DFT results

Formula  Symmetry  Method  Rh–Te nearest-neighbor distance [Å]  La–Rh nearest-neighbor distance [Å]
LaRhTe  P6₃/mmc  r2SCAN  2.61  3.34